Crystal; Space group; Functional; Vibrational entropy S_vib at T = 50 K [J/(mol K)]; Vibrational entropy S_vib at T = 100 K [J/(mol K)]; Vibrational entropy S_vib at T = 200 K [J/(mol K)]; Vibrational entropy S_vib at T = 298 K [J/(mol K)]; Vibrational entropy S_vib at T = 600 K [J/(mol K)]; Vibrational entropy S_vib at T = 1000 K [J/(mol K)]
SrBe2N2; I4/mcm; r²SCAN; 4.0; 18.0; 47.5; 74.5; 140.0; 197.5